barium orthogermanate [I4/mmm] by G0W0+BSE => binding energy of the lowest direct exciton 0.552 eV, energy of the lowest bright exciton 4.426 eV, refractive index at 589 nm with excitons 2.075 [experimental value: Ba2GeO4 (orthorhombic, Pnma): refractive index = 1.83 (at 589 nm, least principal value)]
Zr₄GeN₂ [Cmcm] by r2SCAN => computed band gap 0.0 eV
Ca₂AgGa₁₂ [P4/nbm] by r2SCAN => electrons per atom (filled shells, Ag 4d) 9.6, band centre from the Fermi level (filled shells, Ag 4d) -6.22 eV, electrons per atom (filled shells, Ga 4s) 1.1, band centre from the Fermi level (filled shells, Ga 4s) -6.66 eV, electrons per atom (filled shells, Ga 4p) 2.2, band centre from the Fermi level (filled shells, Ga 4p) -3.60 eV
TiNb [Fd3̄m] by r2SCAN => elastic constant C44 14.77 GPa, Poisson's ratio (Hill average) 0.443, longitudinal speed of sound in a polycrystal 4.972 km/s, transverse speed of sound in a polycrystal 1.593 km/s, elastic Debye temperature 207.9 K [experimental value: Ti0.5Nb0.5 (alloy, Im-3m): Debye temperature = 236 K (calorimetric, low-temperature specific heat)]
Mn₂Fe₃Ga₃ [Cmmm] by r2SCAN => shear modulus 63 GPa, Young's modulus 163 GPa
antiperovskite Mg₃NBi, at 5 GPa by r2SCAN => lowest optical phonon at the zone centre (negative if imaginary) 156.6 cm⁻¹, mean lattice thermal conductivity at 300 K 9.095 W/(m K), mean lattice thermal conductivity at 300 K with a single isotope of each element 9.335 W/(m K)
Mg₂ScNi₉ [R3̄m], +1% biaxial strain in the (0001) plane by PET-OMat-S (machine-learned potential) => volume 13 Å³/atom
gamma-manganese sulfide [P6₃mc] by r2SCAN => distance to the next valence band of its spin 0.00 eV
Cm₄NiRh₃ [Pmm2] by r2SCAN => field gradient Vzz (Ni) 3.47 ×10²¹ V/m², field gradient's asymmetry (Ni) 0.12, quadrupole coupling size (Ni) 13.6 MHz, highest NQR line (Ni) 6.81 MHz
Y₂FeCrO₆ [P2₁/c] by r²SCAN+U and HSE06 => strongest infrared line 413 cm-1, strongest infrared line's intensity 1132 km/mol, total infrared intensity 9682 km/mol, highest polar longitudinal frequency 697 cm-1
HfW₄Si₃C₈ [P3m1] by SCAN => density of states within about 0.4 eV of the Fermi level 0.400 states/eV per atom
cubic Laves phase lanthanum dialuminide [Fd3̄m] by PET-MAD, Reuss's bound at 300 K, on a structure that the potential relaxed and DFT didn't => bulk modulus 49 GPa [experimental value: bulk modulus = 69 GPa]